Computed values

CaCrO$_{3}$ (space group No. 2); r2SCAN+U; fully spin-polarised energy range at the top of the valence band: 1.38 eV; opposite-spin conduction band edge above the CBM: 1.72 eV
AgScSnSe4 (space group Imma); r2SCAN+rVV10; density of states at the Fermi level with spin-orbit coupling: 0.015 per eV per atom
HfZrBr8 (space group P2); rVV10 (remark: without LO-TO splitting); top zone-centre optical mode: 270 cm-1
MoPd$_{4}$ (space group No. 87), +1% biaxial strain in the (001) plane; WC; electronic DOS in a window of about ±0.2 eV centered on the Fermi energy: 0.827 states/eV per atom
MgAu$_{2}$Zn$_{2}$Ga$_{2}$ (space group No. 12); DFT (r2SCAN); principal EFG component V$_{zz}$ at the Mg site: -0.04 ×10²¹ V/m²; absolute value of eQV_zz/h at the magnesium nucleus: 0.213 MHz; highest Mg NQR frequency: 0.063 MHz; principal EFG component V$_{zz}$ at the Zn site: -1.74 ×10²¹ V/m²; Zn quadrupolar asymmetry parameter η$_{Q}$: 0.03
FrK$_{4}$H$_{5}$ (space group No. 12); r2SCAN+rVV10; RMS atomic displacement (Fr, a axis, 298 K): 0.188 Å; u$_{rms}$(Fr) along b at 298 K: 0.169 Å; square root of the c-axis mean-square displacement (MSD) of Fr at 298 K: 0.174 Å; RMS atomic displacement (K, a axis, 298 K): 0.164 Å; u$_{rms}$(K) along b at 298 K: 0.164 Å; square root of the c-axis mean-square displacement (MSD) of K at 298 K: 0.168 Å
MoZnInF6 (space group P312); hybrid DFT (HSE06); E$_{form}$: -2.32 eV atom⁻¹
Rb$_{2}$LiFeAs$_{2}$ (space group No. 72); r2SCAN+rVV10; E$_{form}$: -0.56 eV atom⁻¹
Mg$_{2}$ZnTe$_{3}$ (space group No. 9), Te-site N (NTe), site 4a at 0.38 0.24 0.62; r2SCAN+rVV10 with HSE06 band edges (remark: further charges may be stable); zero-phonon line energy E$_{ZPL}$ for capture of an electron by the defect with charge 0: 2.57 eV
cubic antiperovskite Ca$_{3}$BiN, at 300 K; DFT (r2SCAN); 50% quantile of the κ$_{L}$-weighted phonon frequency distribution for a 100 nm grain size: 118 cm-1; 90% quantile of the κ$_{L}$-weighted phonon frequency distribution for a 100 nm grain size: 306 cm-1
Heusler Co$_{2}$MnSn; rVV10; spin moment of cobalt: 1.02 Bohr magnetons; spin moment of manganese: 3.09 Bohr magnetons [lab value: ordered moment 0.75 μB (L2_1, for Co), ordered moment 4 μB (L2_1, for Mn)]
RbYbO$_{2}$ (space group No. 166); DFT (r2SCAN); principal EFG component V$_{zz}$ at the Rb site: -13.7 ×10²¹ V/m²; Rb quadrupolar asymmetry parameter η$_{Q}$: 0.00; absolute value of eQV_zz/h at the rubidium nucleus: 44.4 MHz; highest Rb NQR frequency: 22.2 MHz; principal EFG component V$_{zz}$ at the O site: 0.61 ×10²¹ V/m²; O quadrupolar asymmetry parameter η$_{Q}$: 0.00